Calculated properties

- ordered Ga1.75Al0.25O3 (space group P-1), (010) facet, top layer O, then Ga, O, Ga, 2 O, Ga, O, Ga, O, O and Al: DFT (r2SCAN) theoretical surface electronic gap 2.62 eV
- SnSbBS4 (space group P2_1), (10-1) facet, top layer Sn, then S: r2SCAN+rVV10 theoretical surface electronic gap 1.80 eV
- CdC10N2H8I2 (space group Cmmm), (021) facet, top layer 4 H, then C4I: r2SCAN+rVV10 theoretical surface electronic gap 1.88 eV
- Al2SiO5 (space group Pnnm), (010) surface, ending in AlO2 (out of AlO4) over half a plane of Si, 2 O (out of AlO4) and O: DFT (r2SCAN) theoretical surface electronic gap 4.87 eV